Calculated properties

P63/mmc MnSb(10-10) on I4/mmm Gd2BiO2(001) was studied in r2SCAN+rVV10, where its ideal work of separation (W_sep) equals 2.02 J/m2, its minimum atom–atom distance between film and substrate equals 3.08 Å and its work function of the film minus that of the substrate equals 0.72 eV.
Within r²SCAN, SnFeMnTi [F-43m] is found to have a site-projected magnetic moment of Ti of -1.08 μ_B, a site-projected magnetic moment of Mn of 3.60 μ_B and a site-projected magnetic moment of Fe of 2.74 μ_B.
Within r²SCAN, Nb2Ti3Sr4O15 [R-3m] is found to have a bulk modulus B of 194 GPa.
Within HSE06+SOC, half-Heusler PdYSb [F-43m] is found to have an intrinsic conductivity per unit relaxation time (σ/τ) at T = 300 K of 0.0061 ×10¹⁸ per Ω m s, an intrinsic conductivity per unit relaxation time (σ/τ) at T = 600 K of 0.39 ×10¹⁸ per Ω m s and an intrinsic conductivity per unit relaxation time (σ/τ) at T = 900 K of 1.9 ×10¹⁸ per Ω m s.
Within r²SCAN, ZnPd9Sc2 [P4/mmm] is found to have a L* of 81, a CIELAB red-green coordinate a* of -5, a b* of -8 and a C* value in CIELAB color space of 10.
Within r2SCAN+rVV10 with HSE06 band edges, Te on Sb's site in SrMg2Sb2 [P-3m1] (in the growth that favours it most) is found to have a defect formation energy ΔHD,q (q = +1, EF = EV) of -0.62 eV and a defect formation energy ΔHD,q (q = 0, EF = EV) of 0.85 eV.
Nb5TaAs2P4 [Imm2] was studied in r²SCAN, where its volume per atom equals 16 Å³ per atom.
antiperovskite SnCa3O was studied in rev-vdW-DF2 (remark: doubtful), where its minimum optical phonon frequency ω_min at the Γ point (imaginary modes negative) equals 115.3 1/cm.
Within PBEsol+D3, cubic KCdF3 [Pm-3m] is found to have a formation energy of -2.7 eV per atom.
Within r²SCAN, MgTi2 [Cmcm] is found to have a ρλ along the worst axis of 81.3 ×10⁻¹⁶ Ω m².
low-temperature 2H-MnBaO3 was studied in r2SCAN+U and HSE06 (remark: signs depend on the cell's orientation), where its piezoelectric charge coefficient d15 equals -1.9 pC/N, its piezoelectric charge coefficient d31 equals -1.5 pC/N and its piezoelectric charge coefficient d33 equals -7.5 pC/N.
AuPd2La [Pmma] was studied in r²SCAN, where its Im ε_inter at ħω = 0.5 eV equals 63, its Im ε_inter at ħω = 0.75 eV equals 43, its Im ε_inter at ħω = 1 eV equals 32, its Im ε_inter at ħω = 1.25 eV equals 27, its Im ε_inter at ħω = 1.5 eV equals 23 and its Im ε_inter at ħω = 2 eV equals 18.
AlInO3 [R3m] ((11-20)-plane biaxial strain: -3.6%, cell clamped out of plane) was studied in PBEsol, where its E_strain equals 44.03 meV atom⁻¹ and its average in-plane stress (σxx + σyy)/2 (tensile > 0) equals -18.73 GPa.
Within r2SCAN+rVV10, ZnSr2As2 [Cmc21] is found to have a one-dimensional rms displacement of Sr atoms at 0 K of 0.044 Å, a one-dimensional rms displacement of Zn atoms at 0 K of 0.050 Å and a one-dimensional rms displacement of As atoms at 0 K of 0.043 Å.
Na4NiPtSe4 [Cm] was studied in PBEsol, where its volume per atom equals 22 Å³ per atom.
Within r2SCAN+rVV10, BiLa7Br12 [R-3m] is found to have an electric field gradient (EFG) Vzz at bismuth nuclei of 36.0 ×10²¹ V/m², an asymmetry parameter η of the Bi EFG tensor of 0.00, a magnitude of the Bi quadrupole coupling constant of 368 MHz and a maximum bismuth nuclear quadrupole resonance (NQR) frequency of 61.3 MHz.
Within r2SCANh, Ti7La4Pb4O24 [P-3] is found to have a magnetization M of 0.0 Bohr magnetons per atom.
Within r2SCAN+U, MnMg2O4 [Cmmm] is found to have a mean Mg Bader volume of 4.6 Å^3, a mean Mn Bader volume of 6.6 Å^3 and a mean O Bader volume of 14.1 Å^3.
Within r²SCAN, SnRuCa2N [P4/mmm] is found to have a logarithmic derivative of the magnetic moment with respect to volume of 5.78 and a bulk modulus B of 65.6 GPa.
Within r²SCAN, Al5Ga2Sc4 [P2/m] is found to have a 3p orbital population per Al atom (occupied states) of 2.3 and a normalized first moment of the occupied Al 3p projected density of states about EF of -2.75 eV.
Within PBEsol+DMFT, CrLi8 [I4/mmm] is found to have a maximum dynamically screened moment of a d shell in the paramagnetic state of 4.801 μ_B and a max. instantaneous d moment of 4.823 μ_B.
Within r²SCAN, a film of a-Y0.7Al0.3O1.09N0.27 on GaSb (remark: a learned potential made the glass; this method failed its lab check) is found to have a dielectric film density of 4.509 g/cm³ and an electronic dielectric constant of the gate insulator of 3.971.
A Cs_Cd center in CdYCsSe3 [Cmcm] was studied in r2SCAN+rVV10 with HSE06 band edges, where its emission bandwidth at 300 K for electron capture by a center of charge 0 equals 0.45 eV.
TaNiSi [P-62m] was studied in r²SCAN, where its cell parameter a equals 6.147 Å and its lattice parameter c equals 3.667 Å.